DFT results

We ran PET-OMAD-S (machine-learned potential) on In4Bi3P [P-43m] and found that its average linear CTE at 300 K is 2.319 ppm/K, its mean Gruneisen parameter ⟨γ⟩ (300 K) is 0.241, its heat capacity C_p at 300 K is 192.96 J/(mol K) and its entropy at 298.15 K is 382.80 J/(mol K).

We ran r2SCAN meta-GGA on ordered Mg0.5Hg0.5S [Pna2_1] and found that its C_V at 50 K is 15.4 J/(mol K), its C_V at 100 K is 27.4 J/(mol K), its C_V at 200 K is 40.8 J/(mol K), its C_V at 298 K is 45.4 J/(mol K), its C_V at 600 K is 48.6 J/(mol K) and its C_V at 1000 K is 49.4 J/(mol K).

When Pd2AuZn [P4/mmm] is calculated with r2SCAN meta-GGA, the ΔE_hull is 0.0 meV per atom, the cohesive energy is 3.68 eV per atom, the density of states at the Fermi energy is 0.24 per eV per atom, the bare Sommerfeld coefficient is 2.28 mJ/(mol K²), the density is 13.1 g/cm3 and the energy of formation including the spin-orbit interaction is -0.400 eV per atom.

When FeTi2Si2 [P4/mbm] ((100) plane strained biaxially by +1.5%) is calculated with PBEsol+DMFT, the Sommerfeld coefficient is 17.030 mJ/(mol K²).

When Pd8Al [I4/mmm] is calculated with PBEsol+DMFT, the Sommerfeld coefficient is 23.940 mJ/(mol K²).

We ran r2SCAN meta-GGA on YSc2ZnO [P4/mmm] and found that its ΔE_hull is 45 meV per atom, its cohesive energy is 4.75 eV per atom, its density of states at the Fermi energy is 0.42 per eV per atom, its bare Sommerfeld coefficient is 5.00 mJ/(mol K²) and its density is 4.81 g/cm3.

We ran r²SCAN+rVV10 on SrCa3Ni [P-1] and found that its ΔE_hull is 43 meV per atom, its cohesive energy is 2.70 eV per atom, its density of states at the Fermi energy is 0.76 per eV per atom, its bare Sommerfeld coefficient is 9.00 mJ/(mol K²) and its density is 2.47 g/cm3.

When Ni7GaGe2 [I4/mmm] is calculated with r2SCAN meta-GGA, the ΔE_hull is 90 meV per atom, the cohesive energy is 4.51 eV per atom, the density of states at the Fermi energy is 0.41 per eV per atom, the bare Sommerfeld coefficient is 9.6 mJ/(mol K²) and the density is 8.45 g/cm3.

We ran first-order quasi-harmonic phonons in HSE06 (with r²SCAN's k-mesh correction) on Y2Sc4Si6O21 [C2/m] and found that its coefficient of linear thermal expansion α_L at 300 K, averaged over directions (HSE06 hybrid functional) is 2.8 ppm/K, its mean linear thermal expansion coefficient from 300 to 1000 K calculated with HSE06 is 4.1 ppm/K, its HSE06-calculated mean Grüneisen constant at 300 K is 0.58, its (∂P/∂T)_V at 300 K (HSE06) is 1.33 MPa/K, its B_Reuss at 300 K from HSE06 is 159.2 GPa and its constant-pressure heat capacity C_p at 300 K (HSE06) is 554 J/(mol K).

When ScOF [P2_1/c] is calculated with r2SCAN meta-GGA, the phonon entropy S_ph(50 K) is 2.4 J/(mol K), the phonon entropy S_ph(100 K) is 12.0 J/(mol K), the phonon entropy S_ph(200 K) is 36.6 J/(mol K), the phonon entropy S_ph(298 K) is 58.2 J/(mol K), the phonon entropy S_ph(600 K) is 104.1 J/(mol K) and the phonon entropy S_ph(1000 K) is 140.7 J/(mol K).

When MgAu5Te [P4/mmm] is calculated with r2SCAN meta-GGA, the ΔE_hull is 130 meV per atom, the cohesive energy is 3.19 eV per atom, the density of states at the Fermi energy is 0.38 per eV per atom, the bare Sommerfeld coefficient is 6.30 mJ/(mol K²), the density is 13.48 g/cm3 and the energy of formation including the spin-orbit interaction is -0.173 eV per atom.

We ran r2SCAN meta-GGA on TiNiSi2 [P4/nmm] and found that its lowest optical phonon frequency at Γ (imaginary shown as negative) is 155.9 1/cm, its average linear CTE at 300 K is 9.581 ppm/K, its mean Gruneisen parameter ⟨γ⟩ (300 K) is 1.446, its heat capacity C_p at 300 K is 89.56 J/(mol K) and its entropy at 298.15 K is 90.40 J/(mol K).

When MgPdPtZn [F-43m] is calculated with r2SCAN meta-GGA, the ΔE_hull is 34 meV per atom, the cohesive energy is 3.96 eV per atom, the density of states at the Fermi energy is 0.34 per eV per atom, the bare Sommerfeld coefficient is 3.20 mJ/(mol K²), the density is 11.07 g/cm3 and the energy of formation including the spin-orbit interaction is -0.698 eV per atom.

We ran r2SCAN meta-GGA on LaC2IO6 [C2/c] and found that its phonon entropy S_ph(50 K) is 22 J/(mol K), its phonon entropy S_ph(100 K) is 69 J/(mol K), its phonon entropy S_ph(200 K) is 151 J/(mol K), its phonon entropy S_ph(298 K) is 211 J/(mol K), its phonon entropy S_ph(600 K) is 341 J/(mol K) and its phonon entropy S_ph(1000 K) is 454 J/(mol K).

We ran r2SCAN meta-GGA on Ba2YCu5S6 [C2/m] and found that its phonon entropy S_ph(50 K) is 63 J/(mol K), its phonon entropy S_ph(100 K) is 181 J/(mol K), its phonon entropy S_ph(200 K) is 367 J/(mol K), its phonon entropy S_ph(298 K) is 494 J/(mol K), its phonon entropy S_ph(600 K) is 729 J/(mol K) and its phonon entropy S_ph(1000 K) is 906 J/(mol K).

When CuV2(PO4)3 [C2] is calculated with r²SCAN+U, the ΔE_hull is 24 meV per atom, the density of states at the Fermi energy is 0.23 per eV per atom, the bare Sommerfeld coefficient is 9.7 mJ/(mol K²) and the density is 3.48 g/cm3.

When Cu7Zn2Ga2 [Imm2] is calculated with r2SCAN meta-GGA, the ΔE_hull is 70 meV per atom, the cohesive energy is 3.30 eV per atom, the density of states at the Fermi energy is 0.25 per eV per atom, the bare Sommerfeld coefficient is 6.6 mJ/(mol K²) and the density is 8.47 g/cm3.

When amorphous Cu70Si12Zr18 is calculated with r2SCAN meta-GGA (remark: a learned potential made the glass), the DOS at E_F is 0.45 per eV per atom and the bare Sommerfeld coefficient is 1.3 ×10⁻⁴ k_B/K per atom.

When LaCo2SiP(100) surface [I4mm] (3.9 Å thick layer) is calculated with PBEsol+DMFT, the Sommerfeld coefficient is 9.895 mJ/(mol K²).

We ran PET-MAD, harmonic, on a structure that the potential relaxed and DFT didn't on GeSb2Se5 [P2_1/m] and found that its MLIP ratio of the top to the bottom of the first phonon gap (1 if gapless) is 1.09, its MLIP zero-point energy E_ZPE is 23.9 meV per atom and its vibrational contribution to the entropy at T = 298 K (ML potential) is 332.0 J/(mol K).

We ran r2SCAN meta-GGA on Sr8InSn2 [C2/m] and found that its ΔE_hull is 60 meV per atom, its cohesive energy is 2.59 eV per atom, its density of states at the Fermi energy is 0.37 per eV per atom, its bare Sommerfeld coefficient is 9.6 mJ/(mol K²), its density is 3.84 g/cm3 and its energy of formation including the spin-orbit interaction is -0.477 eV per atom.

When AgCrP2S6 [P312] is calculated with harmonic phonons (r²SCAN+rVV10, with PBEsol+U's Born charges), the high-to-low edge ratio of the lowest-lying vibrational band gap at the r2SCAN level (1 if no gap opens) is 1.09, the zero-point energy E_ZP from r2SCAN phonons is 48.4 meV per atom, the vibrational entropy S_vib at 298 K (r2SCAN) is 275 J/(mol K) and the lattice specific heat at 298 K in the harmonic approximation (r2SCAN) is 212 J/(mol K).

When CaIrO4 [P2_1] is calculated with r2SCAN meta-GGA, the C_V at 50 K is 16.2 J/(mol K), the C_V at 100 K is 46.8 J/(mol K), the C_V at 200 K is 91.2 J/(mol K), the C_V at 298 K is 114.6 J/(mol K), the C_V at 600 K is 138.6 J/(mol K) and the C_V at 1000 K is 145.2 J/(mol K).

We ran r2SCAN meta-GGA on Sr8Mg [I4/mmm] and found that its ΔE_hull is 37 meV per atom, its cohesive energy is 1.77 eV per atom, its density of states at the Fermi energy is 0.78 per eV per atom, its bare Sommerfeld coefficient is 16.56 mJ/(mol K²) and its density is 2.59 g/cm3.

We ran r2SCAN meta-GGA on Ti6TaZn5 [Immm] and found that its ΔE_hull is 49 meV per atom, its cohesive energy is 3.79 eV per atom, its density of states at the Fermi energy is 0.73 per eV per atom, its bare Sommerfeld coefficient is 20.6 mJ/(mol K²), its density is 7.00 g/cm3 and its energy of formation including the spin-orbit interaction is -0.173 eV per atom.

We ran r²SCAN+rVV10 on PbO [Pmn2_1] and found that its phonon entropy S_ph(50 K) is 13.2 J/(mol K), its phonon entropy S_ph(100 K) is 28.8 J/(mol K), its phonon entropy S_ph(200 K) is 52.6 J/(mol K), its phonon entropy S_ph(298 K) is 69.6 J/(mol K), its phonon entropy S_ph(600 K) is 102.4 J/(mol K) and its phonon entropy S_ph(1000 K) is 127.4 J/(mol K). In experiments on PbO (phase not stated), the standard entropy is 66.5 J/(mol K) (298 K).

When Ca3VN3 [Cmcm] is calculated with r²SCAN, quasi-harmonic to first order, at constant pressure, with the electrons' part, if any, the r2SCAN-calculated heat capacity Cp at 300 K is 142.8 J/(mol K).

We ran PBEsol+DMFT on FeNi2Te4 [C2/m] (+2% biaxial strain in the (001) plane) and found that its Sommerfeld coefficient is 23.121 mJ/(mol K²).

We ran PBEsol+DMFT on MoWPt4 [P6/mmm] and found that its Sommerfeld coefficient is 10.812 mJ/(mol K²).

When KTl [P63/mmc] is calculated with r2SCAN meta-GGA, the ΔE_hull is 35 meV per atom, the cohesive energy is 1.62 eV per atom, the density of states at the Fermi energy is 0.15 per eV per atom, the bare Sommerfeld coefficient is 0.72 mJ/(mol K²), the density is 5.17 g/cm3 and the energy of formation including the spin-orbit interaction is -0.202 eV per atom. Experimentally, KTl (Cmce) has a formation enthalpy of -13.5 kcal/mol, or -0.293 eV/atom (298 K).

When amorphous Te0.5Si0.3S0.2 is calculated with r²SCAN+rVV10 (remark: a learned potential made the glass), the lattice vibrational entropy at 300 K is 4.52 k_B per atom and the zero-point energy is 36.8 meV per atom.

When Zr3AgC [Cmcm] is calculated with r2SCAN meta-GGA, the ΔE_hull is 16 meV per atom, the cohesive energy is 5.99 eV per atom, the density of states at the Fermi energy is 0.60 per eV per atom, the bare Sommerfeld coefficient is 7.05 mJ/(mol K²) and the density is 7.12 g/cm3.